Computed values

Fe5Co3PtNi in P4mm, -0.5% uniaxial strain along [110] by PBEsol → volume 11 Å³ per atom
Fm-3m SrF2(111) on P-3m1 Ac2O3(0001) by r2SCAN+rVV10 → work of separation 1.35 J/m², shortest distance across 2.52 Å, interface dipole 0.407 eV
Cd3MgSeTe3 in Pmm2 by vdW-DF-cx → calculated smallest direct gap 0.798 eV
PtRhScMg in F-43m by SG4 → volume 16 Å³ per atom
NiAu2Zn in P4/mmm by PBEsol → bulk modulus 172 GPa
RhY3 in Pnma, chromium dissolved at low concentration by r2SCAN (remark: it replaces Rh; with a chemical potential of -2.08 eV for the replaced atom) → heat of solution from its element 0.67 eV
Ca2SrAs2 in P-3m1 by HSE06 → electronic permittivity 6.37, refractive index 2.52, birefringence 0.081, reflectance below the gap 0.187, electronic polarisability 23.1 Å³ per formula unit
Zn2Si2SbAs3 in C2, phosphorus incorporated on the silicon sublattice, at the allowed chemical potentials that minimize its formation energy by r2SCAN with HSE06 band edges → formation energy with Fermi level in mid gap 1.83 eV
ReW8 in I4/mmm by GFN1-xTB (tight binding) → shear modulus (Hill average) 117.5 GPa, Young's modulus (Hill average) 306.4 GPa, elastic constant C11 379.1 GPa, elastic constant C12 198.8 GPa, elastic constant C13 203.1 GPa, elastic constant C33 370.0 GPa
monolayer MoSe2 on Co(0001) by r2SCAN+rVV10 → unrelaxed work of separation 1.18 J/m², spacing 2.37 Å, work function of the contact 5.00 eV, change of vacuum level on adding the sheet -0.545 eV
C4H9NO2 in C2/c by r2SCAN+rVV10 shifted to the HSE06 gap → refractive index at 589 nm (at 24° from a) 1.55, refractive index at 589 nm (at 27° from c) 1.57, refractive index at 589 nm (along b) 1.60
AgCu7 in Fm-3m by r2SCAN → colour CIELAB (L*) 86, colour CIELAB (a*) 1
GaAuYHg in F-43m, with the lattice vectors of MgYAuGa by rSCAN → density of states within about 0.2 eV of the Fermi level 0.361 states/eV per atom
amorphous Zr44La22Al20Hf14 oxide by r2SCAN+rVV10 (remark: a learned potential made the glass; this method failed its lab check; its conductivities tend to be low) → Allen-Feldman thermal conductivity (600 K) 1.01 W/(m K)
ZnCuNi2 in C2/m by LDA (VWN) → calculated band gap 0.0 eV
FeSN in Pmn21 by rVV10 (remark: doubtful: it includes the strain energy of another functional's geometry) → formation energy -0.1 eV per atom
ScHf2N in P63/mmc by HSE06 → formation energy -0.9 eV per atom
amorphous P0.7Hf0.3O2.35 on GaN by r2SCAN with hybrid band edges (remark: a learned potential made the glass) → hole barrier 1.81 eV
Mo2La2O7 in Pnnm by r2SCAN+U (remark: without LO-TO splitting) → highest zone-center phonon frequency 720 cm⁻¹
CaB2S4 in Cccm by PBEsol (remark: without LO-TO splitting) → highest zone-center phonon frequency 801 cm⁻¹
BaGeSiS4 in P21/m by r2SCAN and r2SCAN+rVV10 → static dielectric constant 10
GaAgTeSe in Cc, selenium vacancy, at the allowed chemical potentials that minimize its formation energy by r2SCAN+rVV10 with HSE06 band edges → formation energy with Fermi level in mid gap 1.93 eV
AlSc2Si2(211) slab in P4/mbm by r2SCAN → surface energy 1.4 J/m²
TiMnSm2O6 in P21/c, 300 K by r2SCAN+U → lattice thermal conductivity (a) 3.9 W/(m K), lattice thermal conductivity (b) 3.7 W/(m K), lattice thermal conductivity (c) 3.8 W/(m K)
ordered Ga0.75Al0.25N in Cm, copper incorporated on the gallium sublattice by r2SCAN, against HSE06's band edges → defect's donor level, below the conduction-band bottom 3.04 eV, depth of Cu's deepest level 1.62 eV, defect's acceptor level, above the valence-band top 1.62 eV
cubic indium mononitride by r2SCAN → net magnetic moment 0.0 μB per atom
Ru3CoMn4 in P4/mmm by r2SCAN → mean interband ε2 from 800 to 2500 nm 49
PtY2B10 in Pbam by r2SCAN → formation energy -0.6 eV per atom
Zn2Pd9Hf in P4/mmm by r2SCAN → bulk modulus 174 GPa
Na3AlH6 in P21/c by r2SCAN → vibrational free energy (50 K) 121 meV/atom, vibrational free energy (100 K) 120 meV/atom, vibrational free energy (200 K) 112 meV/atom, vibrational free energy (298 K) 99 meV/atom, vibrational free energy (600 K) 33 meV/atom, vibrational free energy (1000 K) -101 meV/atom
Ga5In3Se5S3 in P3m1, pressure: 2 GPa by r2SCAN+D3(BJ) → mean electron effective mass 0.15 electron masses
TaB in Cmcm, Cl substituting for B, 12.5% Cl by LDA → density of states within about 0.4 eV of the Fermi level 0.334 states/eV per atom